DFT results

Compound; Space group; Method; Result
Ba2PdGe6; P-3m1; r²SCAN; "electrons per atom (filled shells, Ba 5p) 5.9; band centre from the Fermi level (filled shells, Ba 5p) -13.92 eV; electrons per atom (filled shells, Pd 4d) 9.3; band centre from the Fermi level (filled shells, Pd 4d) -3.57 eV; electrons per atom (filled shells, Ge 4s) 1.6; band centre from the Fermi level (filled shells, Ge 4s) -7.95 eV"
Y5Mg13Zn5; Cmcm; r²SCAN; "electrons per atom (filled shells, Y 4d) 2.7; band centre from the Fermi level (filled shells, Y 4d) -1.39 eV; electrons per atom (filled shells, Zn 3d) 10; band centre from the Fermi level (filled shells, Zn 3d) -7.27 eV"
TbZnPO; R-3m; r²SCAN; "electrons per atom (filled shells, Tb 5d) 1.5; band centre from the valence band top (filled shells, Tb 5d) -4.62 eV; electrons per atom (filled shells, Zn 3d) 10; band centre from the valence band top (filled shells, Zn 3d) -7.46 eV; electrons per atom (filled shells, P 3p) 4.6; band centre from the valence band top (filled shells, P 3p) -3.01 eV"
Pd3PtGe4; Pm; r²SCAN; "electrons per atom (filled shells, Ge 4p) 2.6; band centre from the Fermi level (filled shells, Ge 4p) -4.14 eV"
Fe15Co; Pm-3m; r²SCAN; "electrons per atom (filled shells, Fe 3d) 6.8; band centre from the Fermi level (filled shells, Fe 3d) -2.34 eV; electrons per atom (filled shells, Co 3d) 7.8; band centre from the Fermi level (filled shells, Co 3d) -2.49 eV"
Nb2Mn3Ir; C2/m; r²SCAN; "electrons per atom (filled shells, Nb 4d) 4.3; band centre from the Fermi level (filled shells, Nb 4d) -2.06 eV; electrons per atom (filled shells, Mn 3d) 5.6; band centre from the Fermi level (filled shells, Mn 3d) -2.84 eV; electrons per atom (filled shells, Ir 5d) 7.9; band centre from the Fermi level (filled shells, Ir 5d) -3.68 eV"
GdCrB4; Pbam; r²SCAN; "electrons per atom (filled shells, Gd 5d) 2.1; band centre from the Fermi level (filled shells, Gd 5d) -3.99 eV; electrons per atom (filled shells, Gd 4f) 7.0; band centre from the Fermi level (filled shells, Gd 4f) -4.34 eV; electrons per atom (filled shells, Cr 3d) 4.9; band centre from the Fermi level (filled shells, Cr 3d) -2.58 eV"
LaMgPtAu; R3m; r²SCAN; "electrons per atom (filled shells, La 5d) 2.3; band centre from the Fermi level (filled shells, La 5d) -2.71 eV; electrons per atom (filled shells, La 4f) 0.2; band centre from the Fermi level (filled shells, La 4f) -2.40 eV; electrons per atom (filled shells, Pt 5d) 9.2; band centre from the Fermi level (filled shells, Pt 5d) -3.12 eV"